DFT results

According to revPBE, tetragonal NbSF$_2$ in P4/mmm, No. 123 has a unit-cell volume of 80.38 Å³ and a number of formula units Z of 1.
At the rev-vdW-DF2 level, MnNiP2S6 in C2 shows a volume of the unit cell (20 atoms) of 379.5 Å³ and a volume per atom of 18.98 Å³.
At the r2SCAN+rVV10 level, trigonal CuInBr$_4$ in P$\bar{3}$, No. 147 shows a volume of the unit cell of 997.9 Å³ and a number of atoms in the cell of 36.
According to PET-OMat-S (machine-learned potential), orthorhombic Cu$_2$FeSnS$_4$ in Fmm2, No. 42 has a conventional cell volume of 638.7 Å³ and a number of atoms in the cell of 32.